Formula, Symmetry, System, Method, Remark, Result
zirconium(0001)/V2GaC(0001), -, -, r2SCAN+rVV10, -, work of separation 4.19 J/m²; shortest distance across 2.57 Å; contact potential -0.52 eV
orthorhombic TlNiGaO4, "Imma, no. 74", -, HSE06 hybrid DFT, -, sizes of the largest moments within atomic spheres (Ni) 1.72 μB
α-silver aluminium oxide, -, "Be dopant on an Al site, at the chemical potentials of the host's decomposition phases", r2SCAN with HSE06 band edges, -, formation energy with Fermi level in mid gap 1.94 eV
orthorhombic LaAgSi, "Immm, no. 71", -, r2SCAN meta-GGA, -, plasma frequency 1.70 eV; rms Fermi velocity 3.58 ×10⁵ m/s; resistivity times mean free path 71.3 ×10⁻¹⁶ Ω m²; lowest plasma frequency 1.46 eV; highest plasma frequency 1.93 eV; resistivity times mean free path along best axis 69.1 ×10⁻¹⁶ Ω m²
trigonal BaMn(PO4)2, "P-3, no. 147", -, r2SCAN+U, without LO-TO splitting, highest zone-center phonon frequency 1142 cm⁻¹
rhombohedral Sr3Rh2O6, "R-3c, no. 167", 300 K, r2SCAN meta-GGA, -, lattice thermal conductivity 4.9 W/(m K); isotopically pure lattice thermal conductivity 4.9 W/(m K); lattice thermal conductivity in 100 nm grains 3.7 W/(m K); lattice thermal diffusivity 1.9 mm²/s; isochoric heat capacity 2.55 MJ/(m³ K); heat capacity weighted anharmonic linewidth percent of frequency 2.5
CsZnRuF6, Imma, -, r2SCAN meta-GGA, -, distance to the next valence band of its spin 0.16 eV
rhombohedral stannic selenide (SnSe2), "R-3m, no. 166", electrons in the conduction band, r2SCAN + SOC, "The undoped crystal's own electrons and holes change the coefficient by 10 μV/K or more up to 10¹⁸ per cm³ at 600 K and up to 10¹⁹ at 900 K, and the second set's often at heavier doping and lower temperature too. Those values hang on the gap, and on giving electrons and holes the same relaxation time. r2SCAN usually makes a gap too narrow. HSE06 gives these bands a gap of 0.95 eV", highest power factor over relaxation time (300 K) 8.5 ×10¹⁰ W/(m K² s); highest power factor over relaxation time (600 K) 23 ×10¹⁰ W/(m K² s); highest power factor over relaxation time (900 K) 41 ×10¹⁰ W/(m K² s)
orthorhombic NbMnAl2, "Imm2, no. 44", -, MACE-MPA-0 (machine-learned potential), -, highest zone-centre vibration of the computed cell 382.7 cm⁻¹
hexagonal barium hexagallate (BaGa12O19), "P6_3mc, no. 186", 600 K, r2SCAN meta-GGA, -, lattice thermal conductivity within one 100 nm grain (a) 2.1 W/(m K); lattice thermal conductivity within one 100 nm grain (b) 2.1 W/(m K); lattice thermal conductivity within one 100 nm grain (c) 1.6 W/(m K)
triclinic FeTiF6, "P-1, no. 2", -, r2SCAN+U, -, net magnetic moment 0.00 μB per atom
hexagonal ZrCo6Ge6, "P6/mmm, no. 191", -, r2SCAN meta-GGA, -, reflectance (450 nm) 47 %; reflectance (550 nm) 46 %; reflectance (633 nm) 46 %; reflectance (650 nm) 45 %
tetragonal LaAgCdF6, "P4_2nm, no. 102", -, HSE06 hybrid DFT, -, computed least direct gap 4.31 eV; computed band gap with spin-orbit coupling 4.17 eV
orthorhombic Dy3ReO7, "C222_1, no. 20", 600 K, r2SCAN meta-GGA, -, lattice thermal conductivity 1.8 W/(m K); isotopically pure lattice thermal conductivity 1.8 W/(m K); lattice thermal conductivity in 100 nm grains 1.6 W/(m K); lattice thermal diffusivity 0.63 mm²/s; isochoric heat capacity 2.95 MJ/(m³ K); heat capacity weighted anharmonic linewidth percent of frequency 6.6
tetragonal Ga2TeS4, "I4/m, no. 87", "interstitial H, defect formation energy minimized over growth conditions", r2SCAN+rVV10 with HSE06 band edges, further charges may be stable, formation energy with Fermi level at valence band top (charge +1) 0.20 eV; formation energy with Fermi level at valence band top (charge 0) 1.80 eV; formation energy with Fermi level at valence band top (charge -1) 3.30 eV
rhombohedral ZnAl10O16, "R3m, no. 160", In dopant on a Zn site, r2SCAN with HSE06 band edges, -, zero phonon line (hole capture at charge 0) 5.58 eV; relaxation energy (hole capture at charge 0) 1.12 eV; mean phonon energy (hole capture at charge 0) 88 meV; lower bound on the Huang Rhys factor (hole capture at charge 0) 12.8; classical barrier to nonradiative capture (hole capture at charge 0) 4.44 eV; emission peak if radiative (hole capture at charge 0) 4.46 eV
tetragonal LaPt3Ge, "P4mm, no. 99", -, r2SCAN meta-GGA, -, quadrupole coupling size (Ge) 19.9 MHz; highest NQR line (Ge) 3.32 MHz
monoclinic Na2CaHfTe4, "P2/m, no. 10", at 4 GPa, PET-MAD-S 1.6 (machine-learned potential), -, lowest optical phonon at the zone centre (negative if imaginary) 44.84 cm⁻¹
tetragonal BaEuAg2Te2F2, "P4mm, no. 99", -, r2SCAN meta-GGA, -, distance to the next valence band of its spin 0.00 eV; distance to the valence top of the other spin 1.28 eV
Sc3Ni2Zn, P4/mmm, -, MACE-MPA-0 (machine-learned potential), -, volume 16.8 Å³ per atom
"film of crystalline MoTiC2 on a-ZrO2, with 2 interfacial O atoms per nm²", -, -, r2SCAN meta-GGA, a learned potential made the glass; this method failed its lab check, effective work function 3.982 eV
Cs2Li4SbAs, Pmm2, -, r2SCAN+rVV10, -, electron density of states mass 0.29 m_e; effective density of conduction states at 300 K 3.8e+18 per cm³; distance to the next conduction band 0.44 eV; hole mass 0.51 m_e; hole density of states mass 1.2 m_e; effective density of valence states at 300 K 3.3e+19 per cm³
orthorhombic ordered Ge0.5Si0.5O2, "C222_1, no. 20", -, r2SCAN meta-GGA, -, bulk modulus 16 GPa
YSc2As, Cmcm, -, r2SCAN meta-GGA, -, mean Bader basin volume (Y) 21.2 Å³; mean Bader basin volume (Sc) 19.8 Å³; mean Bader basin volume (As) 32.8 Å³